Calculated properties

[r2SCAN + SOC] Mg6SeS5 in C2/m, holes: highest power factor over relaxation time (300 K) = 17 ×10¹⁰ W/(m K² s), highest power factor over relaxation time (600 K) = 46 ×10¹⁰ W/(m K² s), highest power factor over relaxation time (900 K) = 68 ×10¹⁰ W/(m K² s)
[r2SCAN + SOC] K5Te3 in I4/m, holes (remark: The undoped crystal's own electrons and holes change the coefficient by 10 μV/K or more up to 10¹⁹ per cm³ at 300 K, up to 10²¹ at 600 K and up to 10²¹ at 900 K, and the second set's often at heavier doping and lower temperature too. Those values, of which some even have their sign reversed, hang on the gap, and on giving electrons and holes the same relaxation time. r2SCAN usually makes a gap too narrow. HSE06 gives these bands a gap of 0.75 eV; The holes are so heavy that they may hop rather than move in bands, which the calculation assumes): highest power factor over relaxation time (300 K) = 4.6 ×10¹⁰ W/(m K² s), highest power factor over relaxation time (600 K) = 4.0 ×10¹⁰ W/(m K² s), highest power factor over relaxation time (900 K) = 0.0063 ×10¹⁰ W/(m K² s)
[HSE06 + SOC] Mg4Se3S in R3m, mobile holes (h⁺): highest power factor over relaxation time (with a coefficient of at least 100 microvolt per K, 300 K) = 3.2 ×10¹⁰ W/(m K² s)
[HSE06 + SOC] epsilon-Bi2O3 in Pccn, electrons: highest power factor over relaxation time (300 K) = 4.0 ×10¹⁰ W/(m K² s), highest power factor over relaxation time (600 K) = 13 ×10¹⁰ W/(m K² s), highest power factor over relaxation time (900 K) = 23 ×10¹⁰ W/(m K² s)
[r2SCAN + SOC] Ag2ZnSiO4 in Pc, electron transport (remark: The undoped crystal's own electrons and holes change the coefficient by 10 μV/K or more up to 10¹⁸ per cm³ at 900 K, and the second set's often at heavier doping and lower temperature too. Those values hang on the gap, and on giving electrons and holes the same relaxation time. r2SCAN usually makes a gap too narrow. HSE06 gives these bands a gap of 2.18 eV): highest power factor over relaxation time (300 K) = 2.4 ×10¹⁰ W/(m K² s), highest power factor over relaxation time (600 K) = 6.8 ×10¹⁰ W/(m K² s), highest power factor over relaxation time (900 K) = 12 ×10¹⁰ W/(m K² s)